Simulation summary

Y2RuSnC in P4/mmm; DFT (r2SCAN); enthalpy of formation -0.55 eV per atom
Hf3WN6 in Cmc21; vdW-DF3-opt2 (remark: doubtful: it includes the strain energy of another functional's geometry); enthalpy of formation -1.44 eV per atom